DFT (r2SCAN) predicts that orthorhombic Y2TiPt2In3 in Amm2 has a Fermi-level DOS including spin-orbit effects of 0.51 per eV per atom.

r2SCAN+rVV10 gives monoclinic C14H15BrN2O4 in P2_1 an E above hull of 253 meV/atom, an E_coh per atom of 4.84 eV/atom and a density ρ of 1.64 g cm⁻³.

r2SCAN with HSE06 band edges predicts that Zn vacancy in BaZn(BO3)F in P-6 (in the growth that favours it most) has a ΔE_f(q = +2) with the Fermi energy at the VBM of 3.61 eV, a ΔE_f(q = +1) with the Fermi energy at the VBM of 3.86 eV, a ΔE_f(q = -1) with the Fermi energy at the VBM of 4.72 eV and a ΔE_f(q = -2) with the Fermi energy at the VBM of 7.25 eV.

DFT-PBEsol gives trigonal GaBP2 in P3m1 (-0.8% biaxial strain in the (11-20) plane) an E_strained − E_unstrained of 1.458 meV/atom and an avg. in-plane stress (+ = tension) of -1.991 GPa.

r2SCAN+rVV10 gives Fm-3m TiN(100) on Pmn21 Cu2CdSiS4(010) (remark: this method failed a lab check: work of separation) a work of separation (WoS) of 0.712 J m⁻².

hybrid DFT (HSE06) gives monoclinic ScAg3As2O8 in C2/m (at 6 GPa) a computed smallest direct gap of 2.929 eV.

DFT-PBEsol predicts that rhombohedral LiCaRuGa3 in R3m (+0.75% biaxial strain in the (0001) plane) has a lowest optical phonon frequency at Γ (imaginary shown as negative) of 106.5 cm^-1.

HSE06 + SOC predicts that Al0.1875Ga0.8125N/In0.25Al0.75N on Al0.1875Ga0.8125N(0001) (remark: this method failed a lab check: barrier for holes) has a VBO (Al0.1875Ga0.8125N − In0.25Al0.75N) of 0.0969 eV.

r2SCAN+rVV10 gives a film of cubic LaSn3 (100) on tetragonal Ba4As2O (001) (remark: this method failed a lab check: work of separation) a work of separation (WoS) of 0.777 J m⁻².

mBEEF predicts that hexagonal Na3Sr3P2Sb in P-62m has a mean atomic volume of 27.3 Å3/atom.

hybrid DFT (HSE06) gives a (0 1 0)-oriented orthorhombic ScSbTe3 surface in Pnma (6.3 Å film) a computed bandgap energy of 0.88 eV.

r2SCAN+rVV10 gives Mn4In4Se5S5 in Cm an in-plane electron mass of 0.18 m_0, an n-type DOS effective mass of 0.18 m_0, a 300 K effective density of conduction-band states N_C of 2e+18 cm⁻³, a gap to the next-higher conduction band in the same spin channel of 0.61 eV, an exchange splitting between the conduction band minima of the two spin channels of 0.00 eV and an effective hole mass of 1.2 m_0.

hybrid DFT (HSE06) predicts that monoclinic Rb2AuCuSe2 in C2/m (on the lattice of Rb2AuCuTe2) (remark: without LO-TO splitting) has a top zone-centre optical mode of 292 cm^-1.

HSE06 + SOC predicts that monoclinic Ba2Ca3Bi4 in P2_1/c has a thermopower S at 300 K (undoped, direction of third-highest electrical conductivity) of -270 μV/K, a thermopower S at 600 K (undoped, direction of third-highest electrical conductivity) of -145 μV/K and a thermopower S at 900 K (undoped, direction of third-highest electrical conductivity) of -123 μV/K.

DFT (r2SCAN) gives monoclinic Mg2Pd8Sn in C2/m an occupation n_4d per Pd atom of 9.5, an occupied Pd 4d band centre relative to E_F of -2.69 eV, an occupation n_5s per Sn atom of 1.3, an occupied Sn 5s band centre relative to E_F of -8.14 eV, an occupation n_5p per Sn atom of 2.5 and an occupied Sn 5p band centre relative to E_F of -4.08 eV.

DFT (r2SCAN) predicts that cubic Pd6Bi2P in Fm-3m has a ratio of absorption cross-section to particle volume for a small sphere suspended in water at wavelengths of 400 to 700 nm of 15 μm²/μm³ and a ratio of absorption cross-section to particle volume for a small sphere suspended in water at wavelengths of 700 to 1350 nm of 4.5 μm²/μm³.

r2SCAN+rVV10 gives RaMn2As2 in I4/mmm an E above hull of 0.0 meV/atom, an E_coh per atom of 3.90 eV/atom, a density ρ of 6.75 g cm⁻³ and a formation energy with SOC of -0.954 eV/atom.

DFT (r2SCAN) predicts that tetragonal Na7O2Br3 in I4/mmm has an occupation n_2p per O atom of 5.4, an occupied O 2p band center relative to the valence band maximum of -0.27 eV, an occupation n_4p per Br atom of 5.7 and an occupied Br 4p band center relative to the valence band maximum of -3.13 eV.

DFT (r2SCAN) gives orthorhombic Lu2CdO4 in Pnma a ΔH_f of -3.01 eV/atom.

DFT (r2SCAN) predicts that a (0001)-oriented hexagonal ScBeB surface in P6_3/mmc has a surface energy γ of 2.16 J m⁻².

DFT (r2SCAN) gives tetragonal BaAg6Sn2 in P4/mmm a reflectivity (450 nm) of 56 %, a reflectivity (550 nm) of 61 %, a reflectivity (633 nm) of 58 % and a reflectivity (650 nm) of 57 %.

DFT (r2SCAN) predicts that orthorhombic ScNiRhAu in Pmmm has a ⟨q_Bader⟩(Sc) of 1.62 e, a ⟨q_Bader⟩(Ni) of -0.09 e, a ⟨q_Bader⟩(Rh) of -0.65 e and a ⟨q_Bader⟩(Au) of -0.87 e.

hybrid DFT (HSE06) predicts that triclinic C12H17ClN2OS in P-1 has a computed minimum direct band gap of 4.51 eV and a computed band gap with SOC of 4.47 eV.

r2SCAN+rVV10 predicts that monoclinic Cu2Mg3(AsO4)3 in C2/c has an elastic shear modulus of 50 GPa and an E-modulus of 132 GPa.